{"formula": "hexagonal AsMgRh", "sg": "P-62m", "xc": "r2SCAN", "density of states at the Fermi level [per eV per atom]": 0.31}
{"formula": "BaMg7Ag5", "sg": "Imm2", "xc": "r2SCAN", "formation energy [eV per atom]": -0.1}